| Crystal | Symmetry | Functional | Remark | Result |
|---|---|---|---|---|
| Sc2MnCdC | P4/mmm | LDA | not the ground state; doubtful | cell volume 74.93 Å³; number of formula units Z 1; volume per atom 14.99 Å³ |
| intermetallic GdRh₂In | I4/mmm, no. 139 | PBEsol | - | unit cell volume 142.3 Å³; number of atoms in the cell 8; volume per atom 17.79 Å³ |
| PdRh2 | I4/mmm | PBEsol | - | unit cell volume (Z = 2) 83.22 Å³ |
| intermetallic ScCuSn | F-43m, no. 216 | PBEsol | - | unit-cell volume 232.7 Å³; number of formula units Z 4 |
| Cu₃Ga₃SiSe₈ | P-4, no. 81 | PET-OMAD-S (machine-learned potential) | - | unit cell volume 329.2 Å³; number of formula units Z 1 |
| trechmannite (AgAsS₂) | - | r2SCAN | - | cell volume V (hexagonal axes) 1589 Å³; number of formula units Z 18 |
| PbSnSSe | Pmm2, no. 25 | LDA | - | cell volume 101.9 Å³; number of atoms in the cell 4 |
| intermetallic NiPtCu₆ | P4/mmm, no. 123 | r2SCAN | - | unit cell volume 95.14 Å³; number of formula units Z 1 |
| PtAu3Pd3Al | C2/c | PBEsol | - | volume of the unit cell 490.7 Å³; number of atoms in the cell 32; volume per atom 15.34 Å³ |
| Zn4Te3O | P-43m | OFR2 | - | unit-cell volume (8 atoms) 183.2 Å³ |
| palladium titanium selenide (Pd₃TiSe₄) | P-43m, no. 215 | r2SCAN+rVV10 | - | cell volume V (Z = 1) 190.0 Å³ |
| MgPt2Ga | I4/mmm | PET-OMat-S (machine-learned potential) | - | unit cell volume (8 atoms) 123.0 Å³ |